{"formula": "YbPu(BO3)2", "sg": "#148", "xc": "r2SCAN meta-GGA", "energy above the hull (EAH) [meV atom⁻¹]": 6, "cohesive energy [eV/atom]": 6.61, "Fermi-level density of states [per eV per atom]": 0.85, "bare Sommerfeld coefficient [mJ/(mol K²)]": 20.1, "mass per unit volume [g/cm³]": 7.22, "formation energy with SOC [eV/atom]": -3.142}
{"formula": "Sr2CaRuO6", "sg": "#225", "xc": "PBEsol+DMFT", "remark": "not the ground state", "linear specific heat coefficient γ [mJ/(mol K²)]": 49.18}
{"formula": "NbNiPt14", "sg": "#123", "xc": "r2SCAN meta-GGA", "energy above the hull (EAH) [meV atom⁻¹]": 37, "cohesive energy [eV/atom]": 5.89, "Fermi-level density of states [per eV per atom]": 1.12, "bare Sommerfeld coefficient [mJ/(mol K²)]": 42.4, "mass per unit volume [g/cm³]": 19.74, "formation energy with SOC [eV/atom]": -0.210}
{"formula": "FeIrPd", "sg": "#129", "xc": "r2SCAN meta-GGA", "energy above the hull (EAH) [meV atom⁻¹]": 61, "cohesive energy [eV/atom]": 5.40, "Fermi-level density of states [per eV per atom]": 0.75, "bare Sommerfeld coefficient [mJ/(mol K²)]": 5.28, "mass per unit volume [g/cm³]": 14.14, "formation energy with SOC [eV/atom]": -0.105}